crystal; symmetry; theory; result
Ba₄KCl₁₀; C2/m; r²SCAN+rVV10; "energy above hull 67 meV/atom; cohesive energy 4.21 eV/atom; density 3.27 g/cm³"
SrAu₂S₄O₁₆; Fddd; r²SCAN; "hole Frohlich coupling 6.83; mean longitudinal polar phonon 49 meV"
Ca₂PF; Pmmn; r²SCAN shifted to the HSE06 gap; "refractive index at 589 nm (along a) 2.81; refractive index at 589 nm (along b) 2.67; refractive index at 589 nm (along c) 2.51"
InY₂La; Pmm2; GGA-PBEsol; lowest optical phonon at the zone centre (negative if imaginary) 74.92 cm⁻¹